Computed values

Ga4SeS3 (Cm) by rev-vdW-DF2 -> formation enthalpy -0.69 eV per atom